First-principles data

crystal; space group; method; remark; result; lab value
C₁₂H₃₂O₂₂Yb₂; P1̄; r²SCAN+rVV10; -; "energy above hull (E_hull) 57 meV per atom; cohesive energy per atom 4.52 eV/atom; D_calc 2.53 g/cm^3; formation energy per atom including spin-orbit coupling -1.072 eV/atom"; -
LuSAt; Pmmn; r²SCAN+rVV10; -; "energy above hull (E_hull) 0.0 meV per atom; D_calc 6.88 g/cm^3; formation energy per atom including spin-orbit coupling -1.799 eV/atom"; -
Na₅MnI₈; Cmmm; r²SCAN+U+rVV10; -; "energy above hull (E_hull) 60 meV per atom; D_calc 3.98 g/cm^3; formation energy per atom including spin-orbit coupling -1.163 eV/atom"; -
CsV₃O₆(SeO₃)₂; P6₃; DFT-r2SCAN; -; "energy above hull (E_hull) 0.0 meV per atom; cohesive energy per atom 4.95 eV/atom; D_calc 4.09 g/cm^3"; -
TlBa₂O₃Br; P4/nmm; DFT-r2SCAN; -; "energy above hull (E_hull) 17 meV per atom; cohesive energy per atom 4.41 eV/atom; D_calc 6.80 g/cm^3; formation energy per atom including spin-orbit coupling -2.110 eV/atom"; -
Fr₂PdI₂Cl₄; I4/mmm; r²SCAN+rVV10; -; "energy above hull (E_hull) 0.0 meV per atom; D_calc 5.32 g/cm^3; formation energy per atom including spin-orbit coupling -1.339 eV/atom"; -
Li₃Tb₂YS₆; C2/m; DFT-r2SCAN; 4f levels left out; "energy above hull (E_hull) 0.0 meV per atom; D_calc 4.18 g/cm^3"; -
RbYScBr₆; P3̄1c; r²SCAN+rVV10; -; "energy above hull (E_hull) 59 meV per atom; cohesive energy per atom 3.98 eV/atom; D_calc 3.56 g/cm^3"; -
ZnFeI₄; I4̄; r²SCAN+U+rVV10; -; "energy above hull (E_hull) 23 meV per atom; D_calc 4.73 g/cm^3; formation energy per atom including spin-orbit coupling -0.512 eV/atom"; -
NiTeO₃; Pnma; r²SCAN+U; -; "energy above hull (E_hull) 44 meV per atom; D_calc 6.63 g/cm^3; formation energy per atom including spin-orbit coupling -1.171 eV/atom"; -
defect chalcopyrite HgIn₂Te₄; -; r²SCAN+rVV10; -; "energy above hull (E_hull) 0.0 meV per atom; cohesive energy per atom 2.67 eV/atom; D_calc 6.35 g/cm^3; formation energy per atom including spin-orbit coupling -0.378 eV/atom"; density = 6.3 g/cm³ (defect chalcopyrite, structure assignment uncertain)
Na2CuFeO4; P2/m; r²SCAN+U; -; "energy above hull (E_hull) 30 meV per atom; D_calc 4.61 g/cm^3"; -
alpha-Li₂Te₂O₅; -; r²SCAN+rVV10; -; "energy above hull (E_hull) 0.0 meV per atom; cohesive energy per atom 4.08 eV/atom; D_calc 4.77 g/cm^3; formation energy per atom including spin-orbit coupling -1.566 eV/atom"; -
Ba₄RhAsBr₂; P2/m; r²SCAN+rVV10; -; "energy above hull (E_hull) 1 meV per atom; cohesive energy per atom 4.09 eV/atom; D_calc 5.09 g/cm^3"; -
Cs₃YF₆; P2₁/c; DFT-r2SCAN; -; "energy above hull (E_hull) 7 meV per atom; cohesive energy per atom 4.71 eV/atom; D_calc 4.19 g/cm^3"; -
ZnNiGaO₄; C2/c; r²SCAN+U; -; "energy above hull (E_hull) 2 meV per atom; D_calc 6.06 g/cm^3"; -
NH₄PH₂S₂; Cmme; r²SCAN+rVV10; -; "energy above hull (E_hull) 0.0 meV per atom; cohesive energy per atom 3.18 eV/atom; D_calc 1.57 g/cm^3"; -
KPb₂YI₈; P2/m; r²SCAN+rVV10; -; "energy above hull (E_hull) 55 meV per atom; cohesive energy per atom 3.06 eV/atom; D_calc 4.92 g/cm^3; formation energy per atom including spin-orbit coupling -1.086 eV/atom"; -
MgZn₃Se₄; I4̄2m; DFT-r2SCAN; -; "energy above hull (E_hull) 11 meV per atom; cohesive energy per atom 3.02 eV/atom; D_calc 4.72 g/cm^3"; -
RbAuH₄; C2/c; DFT-r2SCAN; -; "energy above hull (E_hull) 35 meV per atom; cohesive energy per atom 2.42 eV/atom; D_calc 4.60 g/cm^3; formation energy per atom including spin-orbit coupling -0.189 eV/atom"; -
C₁₀H₈O₂; P2₁; r²SCAN+rVV10; -; "energy above hull (E_hull) 183 meV per atom; cohesive energy per atom 5.28 eV/atom; D_calc 1.48 g/cm^3"; -
RbPoO₂(OH); P1̄; DFT-r2SCAN; -; "energy above hull (E_hull) 0.0 meV per atom; cohesive energy per atom 3.58 eV/atom; D_calc 5.60 g/cm^3; formation energy per atom including spin-orbit coupling -1.192 eV/atom"; -
Mg₂GaVO₆; R3; DFT-r2SCAN; -; "energy above hull (E_hull) 101 meV per atom; cohesive energy per atom 5.38 eV/atom; D_calc 4.42 g/cm^3"; -
KNiPO₄; Pna2₁; r²SCAN+U; -; "energy above hull (E_hull) 28 meV per atom; D_calc 3.26 g/cm^3"; -